DFT results

Cd2Hg5Te7 [R3m] was studied in Stillinger-Weber (force field), where its conventional cell volume (hexagonal axes, 42 atoms) equals 1419 Å³ and its volume per atom equals 33.78 Å³.
C$_5$H$_3$Cl$_2$HgI$_2$N [C2/c] was studied in r²SCAN+D3(BJ), where its unit cell volume (Z = 8) equals 2179 Å³ and its volume per atom equals 19.46 Å³.
Within PET-OMAD-S (machine-learned potential), ZnSiN2 [R3m] is found to have a unit cell volume (hexagonal axes) of 125.6 Å³ and a number of formula units Z of 3.
Within r²SCAN+rVV10, PrCsTeBr$_2$ [Pnma] is found to have a volume of the conventional unit cell of 776.6 Å³ and a number of atoms in the cell of 20.
Within LDA, Pb$_2$Cd$_5$S$_6$Se [R3m] is found to have a unit cell volume (hexagonal axes) of 1114 Å³ and a number of atoms in the cell of 42.
LuNi2B2C [I4/mmm] was studied in rSCAN, where its cell volume equals 124.8 Å³ and its number of formula units Z equals 2.
LiVTe2 [P63/mmc] was studied in GGA-PBEsol, where its cell volume equals 167.4 Å³ and its number of atoms in the cell equals 8.
Within GGA-PBEsol, Fe [Fm-3m] is found to have a volume of the unit cell of 39.38 Å³ and a number of atoms in the cell of 4.